Computed values

When amorphous Sb34Ge31Te35 is calculated with r2SCAN with HSE06's shift (remark: a learned potential made the glass), the optical constant n at 1550 nm is 5.149.